We ran r2SCAN on PdSi2P3 in No. 44 and found that its formation energy per atom is -0.31 eV atom⁻¹.
When ScPdZn11 in C2/m is calculated with r2SCAN, the resistivity–mean free path product along the worst axis is 13.7 ×10⁻¹⁶ Ω m².
When a La dopant on a Ca site (La_Ca) in Y2CaS4 in No. 62 (Δμ at the growth limit of lowest defect ΔHf) is calculated with r2SCAN with HSE06 band edges (remark: further charges may be stable), the midgap formation energy is -1.16 eV.
When wadsleyite (Mg2SiO4) (temp. 300 K) is calculated with r2SCAN, the cubic-to-harmonic force ratio in percent at classical thermal displacements is 14, the four-phonon share of heat-carrying phonon scattering in per cent is 3 and the coherence contribution to lattice thermal conductivity in percent is 4.
We ran HSE06 with spin–orbit coupling on free carriers (electrons) in TiSrO3 in No. 99 and found that its largest ratio of power factor to scattering time at 300 K is 20 ×10¹⁰ W/(m K² s), its largest ratio of power factor to scattering time at 600 K is 58 ×10¹⁰ W/(m K² s) and its largest ratio of power factor to scattering time at 900 K is 97 ×10¹⁰ W/(m K² s).
When the (10-1) surface of Sb3AsTe6 in P21/m (ending in Te over Sb, from the bulk band edges) is calculated with HSE06, the surface ionization potential is 4.93 eV.
We ran HSE06+D3(BJ) on a 2D form of GeSeTe in No. 156 (thickness of 4 layers) and found that its mean density of states in a window of roughly ±0.2 eV centred on EF is 0.412 states/eV per atom.
When Ru6V7B8 in No. 175 is calculated with r2SCAN, the EFG Vzz (Ru) is -4.77 ×10²¹ V/m², the asymmetry parameter η of the Ru EFG tensor is 0.79, the unsigned quadrupole coupling constant (QCC) of Ru is 53.1 MHz and the frequency of the uppermost Ru NQR line is 14.5 MHz.
When MnNdGeH in No. 129 is calculated with r2SCAN, the largest sphere-integrated spin magnetic moment (4f moments omitted) is 3.73 Bohr magnetons.
We ran SCAN on IrMoTaSc in No. 216 (remark: doubtful: it includes the strain energy of another functional's geometry) and found that its formation energy per atom is -0.57 eV atom⁻¹.
When an YAg (110)/AlAs (110) stack is calculated with r2SCAN+rVV10 (remark: this method failed a lab check: work of separation), the W_sep is 1.80 J m⁻².
We ran derived from AMSET without the carriers' screening of phonons (r2SCAN's bands fitted to HSE06's, with spin-orbit coupling), and from the phonons' Boltzmann equation (r2SCAN+rVV10) on CeOBr2 in P63/mmc and found that its p-type zT_max at 600 K with κ_lat extrapolated from 300 K is 0.14.
We ran r2SCAN+rVV10 shifted to the HSE06 gap on Cd(CH4N2S)2(SCN)2·2H2O in P-1 and found that its n(0) is 1.83, its electronic dielectric constant is 3.36, its refractive index at 589 nm is 1.88, its birefringence Δn at long wavelengths is 0.356, its birefringence at a wavelength of 589 nm is 0.392 and its Abbe number is 26.
When HfFrCl14 in No. 1 is calculated with r2SCAN+rVV10, the magnetic polarization J is 0.024 T and the spin polarization ratio at the Fermi level is -78 %.
We ran HSE06 on C16H15NO3S in No. 2 and found that its computed Eg^dir is 3.93 eV and its computed band gap including spin-orbit coupling is 3.88 eV.
When GdLiFr2At6 in No. 225 is calculated with r2SCAN+rVV10 shifted to the HSE06 gap, the direct absorption onset at α = 10 μm⁻¹ is 4.42 eV, the α_dir(589 nm) is 0.00 per μm and the ideal solar cell efficiency for a 0.5 μm thick absorber with direct absorption only is 1.4 %.